tetragonal Ti₂Co₄CuRh [P4/mmm, no. 123] | PBEsol+DMFT | γ: 33.656 mJ/(mol K²)
trigonal V₂CrRuN₄ [P3m1, no. 156] | PBEsol+DMFT | γ: 16.848 mJ/(mol K²)